Simulation summary

Nb₃CN₂ (P6₃/mcm, No. 193) (compare: mixture) was studied in PBE against the same mixture, where its energy in PBE above the mixture of its competing phases equals 36 meV per atom.